crystal, symmetry, functional, ΔE_hull [meV atom⁻¹], cohesive energy per atom [eV per atom], electronic density of states at the Fermi level N(E_F) [per eV per atom], Sommerfeld parameter γ from the bare DOS at E_F [mJ/(mol K²)], crystal density [g/cm^3], E_form (SOC) [eV per atom]
Y2ScAuO, P4/mmm, r²SCAN, 107, 5.34, 0.81, 9.55, 7.48, -1.652
Sr2CuIO6, I4/m, r²SCAN, 73, 4.25, 0.10, 2.4, 5.96, -1.665